ordered Al$_{0.25}$In$_{0.75}$N in P3m1
functional: GGA-PBE
remark: doubtful: the cell and its end members may not have kept one structure
enthalpy of mixing ΔH$_{mix}$ from the P63mc end members AlN and InN: 88.44 meV atom⁻¹